Computed values

According to DFT-r2SCAN, tetragonal Ga3Nb5 (101) [I4/mcm] (Nb termination above Ga) has a surface energy per unit area of 2.3 J/m². At the DFT-r2SCAN level, tetragonal Ni4CaSb2 (100) [P4_2/mnm] (thickness t = 7.5 Å) shows a surface energy per unit area of 1.0 J/m².